We ran r2SCAN+U on Cu16In7VO32 in C2 and found that its net magnetic moment is 0.00 μB/formula unit.
When Zn5Sm in No. 216 is calculated with r2SCAN+rVV10 (remark: 4f moments left out), the net magnetic moment is 0.00 μB/formula unit.